[r²SCAN, with independent particles] TaWRe₂ (Fm3̄m): extinction coefficient κ of the film at a wavelength of 193 nm = 3.48, refractive index n of the film at 193 nm = 1.87, thickness needed to block 193 nm light to OD 3 = 30 nm
[r²SCAN, with independent particles] Sc₅Rh (C2/m): extinction coefficient κ of the film at a wavelength of 193 nm = 1.90, refractive index n of the film at 193 nm = 1.10, thickness needed to block 193 nm light to OD 3 = 59 nm
[r²SCAN with the gap of HSE06, with independent particles] LiBa4Ge2ON5 (P-1): extinction coefficient κ of the film at a wavelength of 193 nm = 1.14, refractive index n of the film at 193 nm = 2.21
[r²SCAN+rVV10, with independent particles] Zn₄In₁₅GaO₄N₁₆ (P1): extinction coefficient κ of the film at a wavelength of 193 nm = 1.03, refractive index n of the film at 193 nm = 1.99